{"formula": "stannite Cu2ZnSiS4", "sg": "I-42m", "xc": "r²SCAN", "rms vibrational amplitude of copper in the c direction at 298 K [Å]": 0.115, "root-mean-square displacement of copper perpendicular to the c axis at 298 K [Å]": 0.118, "rms vibrational amplitude of zinc in the c direction at 298 K [Å]": 0.109, "root-mean-square displacement of zinc perpendicular to the c axis at 298 K [Å]": 0.102, "rms vibrational amplitude of silicon in the c direction at 298 K [Å]": 0.082, "root-mean-square displacement of silicon perpendicular to the c axis at 298 K [Å]": 0.081}
{"formula": "Mg₃GaSn₂", "sg": "Cmmm", "xc": "r²SCAN", "(ρλ)_max (worst transport axis) [×10⁻¹⁶ Ω m²]": 12.3}
{"formula": "Hg3S2Se", "sg": "R3m", "xc": "SevenNet-0 (machine-learned potential)", "remark": "without LO-TO splitting", "top zone-centre optical mode [cm⁻¹]": 247}
{"formula": "MnNi₆Pt₅", "sg": "Cmmm", "xc": "r²SCAN", "N_3d(E_F) of Mn in states/(eV·Mn atom)": 0.24, "N_3d(E_F) of Ni in states/(eV·Ni atom)": 1.28, "N_5d(E_F) of Pt in states/(eV·Pt atom)": 0.63}